First-principles data

Calculations on triclinic Zn2Hg2SeS3 (space group No. 1) with r²SCAN+rVV10 yield a unit-cell volume of 179.8 Å³ and a number of formula units Z of 1.